First-principles data

* amorphous Al0.7Ta0.3O1.54N0.17 on GaN: r2SCAN with hybrid band edges (remark: a learned potential made the glass) hole barrier 1.084 eV
* film of crystalline NbVC2 on a-Al2O3, with 7 O/nm² at the interface: r2SCAN with HSE06 band edges (remark: a learned potential made the glass; doubtful) hole barrier 3.266 eV
* film of largely disordered BaIr on a-HfO2, with 4.5 O/nm² at the interface: r2SCAN with HSE06 band edges (remark: a learned potential made the glass; doubtful) hole barrier 4.551 eV
* film of Al3Lu on a-Al2O3: r2SCAN with HSE06 band edges (remark: a learned potential made the glass; doubtful) hole barrier 4.78 eV
* Fm-3m ScB12(111) on R-3m Bi2Se3(0001): r2SCAN+rVV10 with HSE06 band edges (remark: this method failed a lab check: a barrier's change between two metals on one substrate) hole barrier 0.83 eV